Simulation summary

TiTa3Fe8 [R3m, #160] | r2SCAN | logarithmic derivative of the magnetic moment with respect to volume 1.32 | bulk modulus 182 GPa
CeMnNi4 [F-43m, #216] | r2SCAN | logarithmic derivative of the magnetic moment with respect to volume 0.81 | bulk modulus 146 GPa
BaFe2AsP [I4mm, #107] | r2SCAN | logarithmic derivative of the magnetic moment with respect to volume 0.64 | bulk modulus 61.7 GPa
NaYbS2 [R-3m, #166] | r2SCAN | logarithmic derivative of the magnetic moment with respect to volume -0.08 | bulk modulus 47.0 GPa
La2CoGa4Sn2 [I4/mmm, #139] | r2SCAN | logarithmic derivative of the magnetic moment with respect to volume 4.14 | bulk modulus 69.4 GPa
Ti3NbZn2 [P4/mmm, #123] | r2SCAN | logarithmic derivative of the magnetic moment with respect to volume 3.14 | bulk modulus 111 GPa
ScFe4Ga8 [I4/mmm, #139] | r2SCAN | logarithmic derivative of the magnetic moment with respect to volume 1.44 | bulk modulus 106 GPa
MnNiPtAl [I-4m2, #119] | r2SCAN | logarithmic derivative of the magnetic moment with respect to volume 0.58 | bulk modulus 173 GPa
MnFe7 [Im-3m, #229] | r2SCAN | logarithmic derivative of the magnetic moment with respect to volume 0.42 | bulk modulus 174 GPa
ScTiFeSi2 [C2/m, #12] | r2SCAN | logarithmic derivative of the magnetic moment with respect to volume 5.24 | bulk modulus 123 GPa
BaFeGaAl2 [P4/mmm, #123] | r2SCAN | logarithmic derivative of the magnetic moment with respect to volume 2.84 | bulk modulus 58.1 GPa
HfCo4Zn [F-43m, #216] | r2SCAN | logarithmic derivative of the magnetic moment with respect to volume 1.17 | bulk modulus 173 GPa